First-principles data

At the r2SCAN+SOC level, hole-type charge carriers in rhombohedral ScBr3 (R-3, #148) shows a thermoelectric power at 900 K and a carrier density of 1e+18 cm⁻³ of 741 μV/K, a thermoelectric power at 900 K and a carrier density of 1e+19 cm⁻³ of 543 μV/K, a thermoelectric power at 900 K and a carrier density of 1e+20 cm⁻³ of 346 μV/K and a thermoelectric power at 900 K and a carrier density of 1e+21 cm⁻³ of 158 μV/K.

According to r2SCAN+rVV10, P-3m1 Ti2O(01-11) on P63cm GdInO3(11-20) has a shortest interatomic distance across the interface of 1.91 Å and a dipole-induced potential shift at the interface of 0.21 eV.

According to r2SCAN+rVV10, hexagonal Pu3Br3F5 (P-62m, #189) has a Pu magnetic moment of 4.69 Bohr magnetons.

According to DFT-r2SCAN, Ca3CuRhO6 (C2/c) has a vibrational free energy F_vib at T = 50 K of 59 meV/atom, a vibrational free energy F_vib at T = 100 K of 57 meV/atom, a vibrational free energy F_vib at T = 200 K of 48 meV/atom, a vibrational free energy F_vib at T = 298 K of 31 meV/atom, a vibrational free energy F_vib at T = 600 K of -60 meV/atom and a vibrational free energy F_vib at T = 1000 K of -237 meV/atom.

At the DFT-r2SCAN level, L12 Pd3V (remark: doubtful) shows an average DOS within approximately ±0.4 eV of the Fermi level of 0.960 states/eV per atom.

According to DFT-r2SCAN, hexagonal TiK2F6 (P63mc, #186) (remark: signs depend on the cell's orientation) has an electronic term of the EO tensor element r13 of -0.06 pm/V, an electronic term of the EO tensor element r51 of -0.07 pm/V and an electronic term of the EO tensor element r33 of 0.00 pm/V.

At the DFT-HSE06 level, trigonal ordered Na1.5Li0.5ZnH4 (P-3m1, #164) shows a calculated energy band gap of 5.06 eV.

According to r2SCAN+rVV10, tetragonal TlSe(211) with a cubic TiN(100) overlayer (remark: this method failed a lab check: work of separation) has an ideal work of separation of 1.05 J m-2.

At the r2SCAN+rVV10 level, monoclinic CdSr2BaBr8 (P2/m, #10) shows a barium electric field gradient (Vzz) of 7.19 ×10²¹ V/m², a Ba quadrupolar asymmetry parameter ηQ of 0.47, a magnitude of CQ(Ba) of 41.0 MHz, a highest nuclear quadrupole resonance frequency of barium of 21.3 MHz, a strontium electric field gradient (Vzz) of 1.92 ×10²¹ V/m² and a Sr quadrupolar asymmetry parameter ηQ of 0.34.

At the DFT-r2SCAN level, Na2SiO3 (Cmc21) shows a switching energy barrier ΔE (upper limit) of 162 meV/atom, an upper bound on the polar well depth of 162 meV/atom, an intrinsic coercive field Ec (upper bound) of 69.1 MV/cm and a nonpolar reference energy per atom above the polar state of 162 meV/atom.

According to DFT-r2SCAN, NiGaAl (Pnma) has a nickel electric field gradient (Vzz) of -2.31 ×10²¹ V/m², a Ni quadrupolar asymmetry parameter ηQ of 0.51, a magnitude of CQ(Ni) of 9.03 MHz, a highest nuclear quadrupole resonance frequency of nickel of 4.71 MHz, a gallium electric field gradient (Vzz) of 9.06 ×10²¹ V/m² and a Ga quadrupolar asymmetry parameter ηQ of 0.93.

According to DFT-r2SCAN, rhombohedral IrLaP2 (R-3m, #166) has an interband contribution to ε2 at 0.5 eV of 8.2, an interband contribution to ε2 at 0.75 eV of 16, an interband contribution to ε2 at 1 eV of 22, an interband contribution to ε2 at 1.25 eV of 18, an interband contribution to ε2 at 1.5 eV of 24 and an interband contribution to ε2 at 2 eV of 19.

At the DFT-r2SCAN level, BaCaLa2In4 (R-3m) shows a resistivity × MFP, worst axis of 24.1 ×10⁻¹⁶ Ω m².

At the SevenNet-0 (machine-learned potential) level, tetragonal FeGe2 (I4/mcm, #140) (biaxial ε∥ = +1.6%, (110) plane) shows a softest optical mode frequency at q = 0 (negative if unstable) of -53.81 cm⁻¹.

According to HSE06+SOC, hole-type charge carriers in triclinic SnP2O7 (P-1, #2) (remark: The holes are so heavy that they may hop rather than move in bands, which the calculation assumes) has a thermoelectric power at 600 K and a carrier density of 1e+18 cm⁻³ of 808 μV/K, a thermoelectric power at 600 K and a carrier density of 1e+19 cm⁻³ of 609 μV/K, a thermoelectric power at 600 K and a carrier density of 1e+20 cm⁻³ of 411 μV/K and a thermoelectric power at 600 K and a carrier density of 1e+21 cm⁻³ of 217 μV/K.

According to vdW-DF-cx, cubic GeF4 (I-43m, #217) (4 GPa) has a calculated Eg^dir of 4.850 eV.

At the DFT-r2SCAN level, Heusler AlZrCo2 shows a bulk modulus B of 150 GPa.

According to r2SCAN+U, triclinic IrTi8Ga7F48 (P-1, #2) (remark: the magnetic order is undecided) has a largest atomic magnetic moment of 0.73 Bohr magnetons, a spontaneous magnetization of 0.12 T and an energy of the lowest non-ferromagnetic order relative to the ferromagnetic state of 0.0 meV per magnetic atom.

According to DFT-r2SCAN, monoclinic Ru2RhSr6O12 (C2/m, #12) has an elastic stiffness constant C46 of 1.2 GPa.

According to DFT-r2SCAN, hexagonal Zn6La2Sr (P6/mmm, #191) has a L* (CIELAB colour) of 82, an a* coordinate in CIELAB color space of -1, a b* of 6 and a chroma C* of 6.

At the DFT-r2SCAN level, trigonal Li2GeF6 (P321, #150) shows a conduction-band Fröhlich electron–phonon coupling constant of 4.35, an electron-polaron binding energy Eb of 307 meV, a polaronic electron mass of 2.4 m0 and an effective longitudinal optical phonon frequency of 66 meV.

At the DFT-r2SCAN level, the (100) beta-GaNaO2 surface shows a valence band maximum below the vacuum level of 5.14 eV.

According to r2SCAN+SOC, monoclinic BiAs3S6 (P21/m, #11) (remark: The undoped crystal's own electrons and holes change the coefficient by 10 μV/K or more up to 10¹⁹ per cm³ at 900 K, and the second set's often at heavier doping and lower temperature too. Those values hang on the gap, and on giving electrons and holes the same relaxation time. r2SCAN usually makes a gap too narrow. HSE06 gives these bands a gap of 1.26 eV) has a Seebeck coefficient α (undoped, direction of maximum σ, T = 600 K) of -402 μV/K, a Seebeck coefficient α (undoped, direction of maximum σ, T = 900 K) of -292 μV/K, an intrinsic Seebeck coefficient along the second most conductive axis at 600 K of -214 μV/K, an intrinsic Seebeck coefficient along the second most conductive axis at 900 K of -116 μV/K, a S (undoped, third-best conducting axis, 600 K) of 401 μV/K and a S (undoped, third-best conducting axis, 900 K) of 288 μV/K.

According to r2SCAN+rVV10 shifted to the HSE06 gap, orthorhombic ZrK2S3 (Cmcm, #63) has a refractive index n along [100] at λ = 589 nm of 2.14, a b-axis refractive index at 589 nm of 2.22 and a refractive index n in the crystallographic c direction at λ = 589 nm of 2.41.